We ran r²SCAN on L21 ScAg$_{2}$In and found that its cell volume is 306.2 Å³ and its number of atoms in the cell is 16. We ran r²SCAN on quaternary Heusler MnCoNiGa and found that its cell volume V is 189.0 Å³ and its number of formula units Z is 4.